Computed values

| formula | space group | case | functional | remark | result |
|---|---|---|---|---|---|
| UTi(112) surface | Pmma, No. 51 | - | DFT (PBEsol) | - | electron work function 3.92 eV |
| HgCdO₂ | R3̄m, No. 166 | Cd vacancy (VCd), at the chemical potentials of the host's decomposition phases | r2SCAN with HSE06 band edges | further charges may be stable | midgap formation energy 4.63 eV |